Compound & Space group & Theory & Result \\
\hline
Tl₂InGaCl₆ & R3̄ & r²SCAN+rVV10 & calculated least direct gap 2.81 eV; calculated band gap with spin-orbit coupling 2.47 eV \\
PtIn₈O₈ & Fm3̄m & hybrid DFT (HSE06) & calculated least direct gap 1.76 eV; calculated band gap with spin-orbit coupling 1.66 eV; calculated least direct gap with spin-orbit coupling 1.66 eV \\